Computed values

We ran r2SCAN+rVV10 on AgIBr4 in C2/c and found that its ionisation energy of the monolayer is 6.80 eV, its electron affinity EEA of the free-standing monolayer is 5.05 eV, its monolayer thickness excluding van der Waals radii is 3.69 angstrom, its bulk interlayer spacing is 7.38 angstrom and its d_min (interlayer, atom to atom) is 3.79 angstrom. When CaInI2Br in P21/m is calculated with r2SCAN+rVV10, the ionisation energy of the monolayer is 6.15 eV, the electron affinity EEA of the free-standing monolayer is 2.60 eV, the monolayer thickness excluding van der Waals radii is 4.77 angstrom, the bulk interlayer spacing is 7.12 angstrom and the d_min (interlayer, atom to atom) is 3.86 angstrom.